Within r2SCAN+rVV10, Zn₃MnTe₄ (No. 215) (remark: without LO-TO splitting) is found to have a highest zone-center phonon of 202 cm⁻¹.

C₁₁H₁₈N₂O₃S₂ (No. 2) was studied in r2SCAN+rVV10, where its nearest neighbours (H–N) equals 1.03 Å, its nearest neighbours (C–H) equals 1.09 Å, its nearest neighbours (C–O) equals 1.21 Å, its nearest neighbours (C–N) equals 1.34 Å and its nearest neighbours (C–S) equals 1.67 Å.

Y₆OsO₁₂ (No. 148) was studied in LAK, where its density of states within about 0.4 eV of the Fermi level equals 0.195 states/eV per atom, its spin polarisation near the Fermi level equals 99.38 % and its largest spin moment on one atom equals 1.682 μB.

Within HSE, Rb₃LiTi₇O₁₆ (No. 1) is found to have a computed band gap of 4.58 eV.

Mo₃WO₁₂ (No. 8) was studied in r²SCAN, where its volume equals 14.1 Å³ per atom.

Within r²SCAN, Ca₂TiPt₃Ge₄ (No. 115) is found to have a states at the Fermi level of 0.41 per eV per atom.

Within r2SCAN+rVV10, Cu₂GeTe₄ (No. 121) is found to have a field gradient's asymmetry (Te) of 0.10.

Within r²SCAN, ZrTiMoPt (F-43m) is found to have a states at the Fermi level of 0.43 per eV per atom.

an Y₅Ga₃(100) slab (No. 130) (terminated by Y over Y and Ga) was studied in r²SCAN, where its surface energy equals 1.21 J/m².

AgSn2GeTe4 (P2/m) was studied in r2SCAN+rVV10, where its plasma frequency equals 3.40 eV, its rms Fermi velocity equals 6.99 ×10⁵ m/s, its resistivity times mean free path equals 31.4 ×10⁻¹⁶ Ω m², its lowest plasma frequency equals 3.10 eV, its highest plasma frequency equals 3.88 eV and its resistivity times mean free path along best axis equals 25.1 ×10⁻¹⁶ Ω m².

Within r2SCAN+rVV10, Rb₃LaSb₂Te₆ (No. 12) is found to have an energy above hull of 10 meV/atom, a cohesive energy of 3.25 eV/atom, a density of 5.09 g/cm³ and a formation energy with spin-orbit coupling of -0.967 eV/atom.

CrTcO₄ (No. 109) was studied in r²SCAN (remark: not an altermagnet), where its spin polarisation of a current along its best direction equals 0.00 %, its largest altermagnetic splitting equals 0.00 eV and its mean altermagnetic splitting equals 0.000 eV.

Within GGA-PBEsol, Co₂Ga₂Ge (No. 164) (+1% biaxial strain in the (0001) plane) is found to have a volume of 13.5 Å³ per atom.

Pb₂In₂STe₄ (No. 160) was studied in DFT-LDA, where its density of states within about 0.2 eV of the Fermi level equals 0.264 states/eV per atom.

Within r²SCAN, MgNiZn (No. 74) is found to have an electrons per atom (filled shells, Ni 3d) of 9.1, a band centre from the Fermi level (filled shells, Ni 3d) of -1.67 eV, an electrons per atom (filled shells, Zn 3d) of 10 and a band centre from the Fermi level (filled shells, Zn 3d) of -7.53 eV.

Within GGA-PBEsol, RaMg₂TeS₂ (No. 71) is found to have a computed smallest direct gap of 1.265 eV.